Computed values

| Crystal | Space group | Case | Functional | Remark | Result | measured |
|---|---|---|---|---|---|---|
| halite (sodium chloride) | - | pressurized to 6 GPa | SCAN | - | hole mass (harmonic mean over directions) 1.111 m_e | - |
| Sc₂GaN₃ | I4/mmm | uniaxial [001] strain of -4.5% | mBJ | - | hole mass (harmonic mean over directions) 0.444 m_e | - |
| lithium cyanamide (Li₂CN₂) | I4/mmm | uniaxial [001] strain of +2% | PBE | - | hole mass (harmonic mean over directions) 1.173 m_e; energy relative to the unstrained cell 1.425 meV/atom; uniaxial stress, positive in tension 1.987 GPa | - |
| GaAl2N3 | P3m1 | -3% biaxial strain in the (0001) plane | PBE | - | hole mass (harmonic mean over directions) 0.691 m_e; energy relative to the unstrained cell 28.92 meV/atom; mean in-plane stress, positive in tension -14.59 GPa | - |
| zincblende gallium phosphide | F4̄3m | - | PBE | - | hole mass (harmonic mean over directions) 0.189 m_e | hole mass 0.5 m_e (298 K) |
| GaAlPSb | P3m1 | - | PBE | doubtful: the gap is so narrow that the bands may be inverted | hole mass (harmonic mean over directions) 0.167 m_e | - |
| AlIn₅PAs₅ | Pm | - | r²SCAN | - | hole mass (harmonic mean over directions) 0.096 m_e; energy of mixing from In6PAs5 and Al6PAs5 in the Pm structure 13.34 meV/atom | - |
| KH₂PO₃S | Cm | biaxially strained by +0.5% in the (010) plane | PBEsol | doubtful | hole mass (harmonic mean over directions) 7.739 m_e | - |
| Al₂AsSb | P4̄m2 | - | PBEsol | - | hole mass (harmonic mean over directions) 0.185 m_e; shear modulus (Hill average) 33.56 GPa; Young's modulus (Hill average) 85.23 GPa; elastic constant C11 113.0 GPa; elastic constant C12 25.98 GPa | - |
| TiSi2C3 | P3m1 | - | PBEsol | - | hole mass (harmonic mean over directions) 0.759 m_e; shear modulus (Hill average) 80.64 GPa; Young's modulus (Hill average) 213.3 GPa; elastic constant C11 389.6 GPa; elastic constant C12 114.8 GPa | - |
| zincite (zinc oxide) | - | biaxially strained by +0.75% in the (0001) plane | PW91 | - | hole mass (harmonic mean over directions) 0.451 m_e | unstrained ZnO (wurtzite, P63mc): hole mass 0.59 m_e |
| cubic KTO | - | biaxially strained by -3.6% in the (001) plane | PBEsol | doubtful | hole mass (harmonic mean over directions) 1.391 m_e | - |
| matlockite (PbFCl) | - | - | PBEsol | doubtful | hole mass (harmonic mean over directions) 0.912 m_e | - |
| 3C-SiC | F-43m | +0.5% biaxial strain in the (001) plane | r²SCAN | - | hole mass (harmonic mean over directions) 0.463 m_e | unstrained SiC (3C, F-43m): hole mass 0.45 m_e |
| SnZnO₂ | P3m1 | - | PBE | - | hole mass (harmonic mean over directions) 0.952 m_e | - |
| GaAlSb₂ | I4̄2d | - | PBEsol | - | hole mass (harmonic mean over directions) 0.104 m_e; shear modulus (Hill average) 29.94 GPa; Young's modulus (Hill average) 75.56 GPa; elastic constant C11 80.71 GPa; elastic constant C12 38.91 GPa | - |
| fluorite CdF2 | Fm-3m | at 12 GPa | LDA | - | hole mass (harmonic mean over directions) 2.719 m_e | - |
| rock-salt SrS | Fm-3m | +3.6% biaxial strain in the (001) plane | LDA | - | hole mass (harmonic mean over directions) 0.504 m_e; energy relative to the unstrained cell 26.48 meV/atom; mean in-plane stress, positive in tension 4.281 GPa | - |
| NaScSe₂ | R3̄m | - | rSCAN | - | hole mass (harmonic mean over directions) 0.397 m_e | - |
| zincblende aluminum arsenide | F4̄3m | pressurized to 0.5 GPa | rVV10 | - | hole mass (harmonic mean over directions) 0.212 m_e | - |
| ScLuTa₂O₈ | Imm2 | - | LAK | - | hole mass (harmonic mean over directions) 2.215 m_e | - |
| antifluorite Li2Se | Fm-3m | +1.6% uniaxial strain along [001], other dimensions held | PBE | - | hole mass (harmonic mean over directions) 0.591 m_e; energy relative to the unstrained cell 0.919 meV/atom; uniaxial stress, positive in tension 1.044 GPa | - |
| lithium indium oxide (LiInO₂) | I4₁/amd | biaxially strained by +2% in the (001) plane | WC | doubtful | hole mass (harmonic mean over directions) 1.368 m_e | - |
| ScInN₂ | P3m1 | - | PBE | doubtful | hole mass (harmonic mean over directions) 0.587 m_e | - |